Calculated properties

When electron transport in InY3O6 (R-3) is calculated with r2SCAN with spin–orbit coupling, the (S²σ/τ)_max at T = 300 K is 2.8 ×10¹⁰ W/(m K² s), the (S²σ/τ)_max at T = 600 K is 7.7 ×10¹⁰ W/(m K² s) and the (S²σ/τ)_max at T = 900 K is 13 ×10¹⁰ W/(m K² s).